Simulation summary

Within DFT (PBEsol), LaSe4Ta (space group Cmc21, no. 36) is found to have a cell volume (24 atoms) of 601.3 Å³ and a volume per atom of 25.05 Å³.